Computed values

Calculations on La6Co13Tl [I4/mcm] with r2SCAN meta-GGA yield a net spin moment with SOC of 20.48 μB per formula unit.
Calculations on Sn2ZnY3 [Pnma] with r2SCAN meta-GGA yield a net spin moment with SOC of 0.33 μB per formula unit.
Calculations on SnY6Se4 [Cmcm] with r2SCAN+rVV10 yield a net spin moment with SOC of 1.00 μB per formula unit.
With r2SCAN meta-GGA, we obtain for Sc6AgTe2 [Pnma] a net spin moment with SOC of 0.31 μB per formula unit.
With r2SCAN meta-GGA, we obtain for Ir3Rh2V3 [Immm] a net spin moment with SOC of 1.61 μB per formula unit.
Calculations on Na4SbO5 [I4] with r2SCAN meta-GGA yield a net spin moment with SOC of 1.00 μB per formula unit.
Calculations on SnNaK2F8 [P2/m] with r2SCAN meta-GGA yield a net spin moment with SOC of 1.00 μB per formula unit.
Calculations on IrNi2Sc3 [P-3m1] with r2SCAN meta-GGA yield a net spin moment with SOC of 0.16 μB per formula unit.